First-principles data

Compound & Space group & Method & Result \\
\hline
Ca3Cu6Ga2 & Im-3m & DFT (r2SCAN) & mean Bader basin volume V_Bader of Ca 14.5 Å^3; mean Bader basin volume V_Bader of Cu 16.9 Å^3; mean Bader basin volume V_Bader of Ga 22.0 Å^3 \\
Al14GaAg & #38 & DFT (r2SCAN) & modulus of rigidity (G) 32.2 GPa; tensile modulus 86.4 GPa; Poisson ratio 0.34; density ρ 3.58 g/cm^3; bulk modulus (K) 90.2 GPa; elastic anisotropy (universal index) 0.09 \\